First-principles data

rhombohedral MoTeO$_{6}$ [R-3, No. 148] was studied in DFT (r2SCAN), where its electron band mass equals 0.78 m_e.
Electrons in the conduction band of orthorhombic GeOF$_{2}$ [Pnna, No. 52] was studied in r2SCAN with spin–orbit coupling, where its S at carrier concentration 1e+18 cm⁻³ and T = 900 K equals -577 μV K⁻¹, its S at carrier concentration 1e+19 cm⁻³ and T = 900 K equals -380 μV K⁻¹ and its S at carrier concentration 1e+20 cm⁻³ and T = 900 K equals -192 μV K⁻¹.
Within r2SCAN+rVV10, tetragonal ZnLiFrTe$_{2}$ [I-4m2, No. 119] is found to have a m$_{n}$* parallel to the (001) plane of 0.18 m_e and an effective mass of electrons along the crystallographic c axis of 0.24 m_e.
Within HISS, BaPt2Zn2 [I4/mmm] is found to have a lowest Γ-point phonon frequency excluding acoustic modes (imaginary reported as negative) of 63.96 cm⁻¹.